First-principles data

Calculations on Ge2BiSbTe6 [Cm] with mBEEF (remark: doubtful: it includes the strain energy of another functional's geometry) yield a formation enthalpy of -0.04 eV atom⁻¹.
Calculations on Nb₂Os₃Sn₂ [No. 160] with r²SCAN yield a formation enthalpy of -0.18 eV atom⁻¹.
With HSE, we obtain for SrCdZn2Si2 [P-3m1] a formation enthalpy of -0.11 eV atom⁻¹.
With r²SCAN, we obtain for BiOsSe [No. 14] a formation enthalpy of -0.04 eV atom⁻¹.
Calculations on Na₂YSbTe₄ [No. 10] with r²SCAN yield a formation enthalpy of -1.06 eV atom⁻¹.
With r²SCAN, we obtain for Mg₂Au₂In [No. 127] a formation enthalpy of -0.49 eV atom⁻¹.
Calculations on Sc₇C₂Cl₁₀ [No. 12] with r²SCAN yield a formation enthalpy of -2.06 eV atom⁻¹.
With r2SCAN+rVV10, we obtain for WMo2O8 [P-3m1] a formation enthalpy of -2.10 eV atom⁻¹.